Simulation summary

Compound	Symmetry	Functional	Result
GeSn3S7Se	R3m	DFT-PBEsol	cell volume V (hexagonal axes, 36 atoms) 815.3 Å³; volume per atom 22.65 Å³
CsCl-type LaIn	Pm-3m	BEEF-vdW	cell volume V (Z = 1) 63.11 Å³; volume per atom 31.56 Å³
SrIrGe2	R-3m	DFT-PBEsol	cell volume V (hexagonal axes) 247.7 Å³; number of atoms in the cell 12
Ga32As8P23N	I222	r2SCANh	cell volume V (128 atoms) 2611 Å³
TaKS3	Pm-3m	DFT-PBE	cell volume V (5 atoms) 115.2 Å³
Al2Os	I4/mmm	SCAN	cell volume V 81.72 Å³; number of atoms in the cell 6; volume per atom 13.62 Å³
Mn8C3N	C2/m	PET-OMat-S (machine-learned potential)	cell volume V (Z = 2) 233.4 Å³
KCO2H	Cmcm	DFT-HSE06	cell volume V (Z = 4) 286.5 Å³
Pb3C2Ge	Cm	rSCAN	cell volume V (24 atoms) 542.5 Å³; volume per atom 22.60 Å³
AgTl5O2Te	P4/mmm	GAM	cell volume V (9 atoms) 300.8 Å³
LuBaAgSe3	Cmcm	r2SCAN+rVV10	cell volume V (Z = 4) 624.0 Å³; volume per atom 26.00 Å³
PdCa15O16	P42/mmc	r2SCAN0	cell volume V 798.7 Å³; number of atoms in the cell 64; volume per atom 12.48 Å³
GaY3O6	Cmc21	DFT-HSE06	cell volume V (Z = 4) 528.4 Å³
TiHfO4	I-4m2	DFT-r2SCAN	cell volume V 152.4 Å³; number of atoms in the cell 12
CO2	R-3c	DFT (LDA)	cell volume V (hexagonal axes, 72 atoms) 868.4 Å³
SnGe	R-3m	DFT-PBE	cell volume V (hexagonal axes, 12 atoms) 364.1 Å³; volume per atom 30.34 Å³
K2YPaS4	P2/m	r2SCAN+rVV10	cell volume V (8 atoms) 205.9 Å³; volume per atom 25.74 Å³
Cd3Zn2S4Se	R3m	MACE-MPA-0 (machine-learned potential)	cell volume V (hexagonal axes) 733.8 Å³; number of formula units Z 3; volume per atom 24.46 Å³
zircon-type HoPO4	-	rev-vdW-DF2	cell volume V 284.9 Å³; number of atoms in the cell 24; volume per atom 11.87 Å³
Rb2CuVS4	Fddd	vdW-DF-cx	cell volume V 1651 Å³; number of formula units Z 8
CuZr6As2	P-62m	DFT-PBEsol	cell volume V 172.1 Å³; number of atoms in the cell 9
La4Co3CrO12	P-1	r2SCAN+U	cell volume V 226.6 Å³; number of atoms in the cell 20
FePrSi2	Cmcm	DFT-r2SCAN	cell volume V 289.0 Å³; number of atoms in the cell 16
SnHf2S2Se4	Cm	rev-vdW-DF2	cell volume V (18 atoms) 437.5 Å³; volume per atom 24.31 Å³